DFT results

WC-type molybdenum mononitride
functional: rev-vdW-DF2
cell volume V (2 atoms): 20.14 Å³

Zn2HgSe3 (space group Imm2, orthorhombic)
functional: Stillinger-Weber (force field)
cell volume (Z = 2): 293.4 Å³

BiRhCo (space group Cmcm, orthorhombic)
functional: r²SCAN+rVV10
unit-cell volume (12 atoms): 209.8 Å³

MnNaCsAs2O6 (space group Pc, monoclinic)
functional: r²SCAN+U
volume of the unit cell: 442.6 Å³
number of atoms in the cell: 22

Al2TiTa2W3 (space group Pm, monoclinic)
functional: r2SCAN
unit cell volume: 128.6 Å³
number of atoms in the cell: 8

K2S2O5 (space group P2_1/m, monoclinic)
functional: r2SCAN
conventional cell volume: 316.0 Å³
number of atoms in the cell: 18

B1 hafnium carbide
functional: PET-OMat-S (machine-learned potential)
unit cell volume (8 atoms): 100.2 Å³

C11H13ClN2O5S (space group P-1, triclinic)
functional: r²SCAN+rVV10
cell volume: 638.2 Å³
number of formula units Z: 2

thallium tetrafluoroborate (space group I4_1/amd, tetragonal)
functional: r²SCAN+rVV10
volume of the unit cell: 349.0 Å³
number of formula units Z: 4

B20 manganese monosilicide (space group P2_13, cubic)
functional: MACE-MPA-0 (machine-learned potential)
cell volume V: 94.13 Å³
number of formula units Z: 4

NaK7O4 (space group Imm2, orthorhombic)
functional: PBEsol
unit cell volume: 578.3 Å³
number of formula units Z: 2
volume per atom: 24.10 Å³

K2SiP2 (space group Ibam, orthorhombic)
functional: MACE-MPA-0+D3(BJ) (machine-learned potential)
conventional cell volume (20 atoms): 521.9 Å³

Mn3TlSe5 (space group C2/m, monoclinic)
functional: r2SCAN
cell volume: 825.5 Å³
number of atoms in the cell: 36
volume per atom: 22.93 Å³

BiAu3 (space group Pmmn, orthorhombic)
functional: MACE-MPA-0 (machine-learned potential)
unit cell volume: 172.9 Å³
number of atoms in the cell: 8

In2Eu (space group Imma, orthorhombic)
functional: PET-OMat-S (machine-learned potential)
conventional cell volume (Z = 4): 345.7 Å³

InZr5 (space group P-62m, hexagonal)
functional: HSE06
unit cell volume (Z = 1): 138.0 Å³

Cs2ZnSiTe4 (space group C2)
functional: r2SCAN
volume of the unit cell (16 atoms): 658.7 Å³

ordered Cd0.5Zn0.5S (space group P3m1, trigonal)
functional: PBEsol
unit cell volume: 87.20 Å³
number of atoms in the cell: 4

ZnEuSiSe4 (space group Ama2, orthorhombic)
functional: PET-OMat-S (machine-learned potential)
conventional cell volume (28 atoms): 743.3 Å³

Al3CoSc3Ge2 (space group P-62m, hexagonal)
functional: TM
volume of the unit cell (Z = 1): 148.7 Å³

In2MnAgSe4 (space group Fmm2, orthorhombic)
functional: r²SCAN+rVV10
cell volume V: 874.9 Å³
number of atoms in the cell: 32

ordered Cs0.5RbNa1.5As (space group R-3m, rhombohedral)
functional: r2SCAN
cell volume V (hexagonal axes): 917.3 Å³
number of atoms in the cell: 24

PdZr8P4Se8 (space group R3m)
functional: r2SCAN
cell volume (hexagonal axes): 1404 Å³
number of atoms in the cell: 63

CdMgSSe (space group P6_3mc, hexagonal)
functional: LDA
unit cell volume: 200.5 Å³
number of formula units Z: 2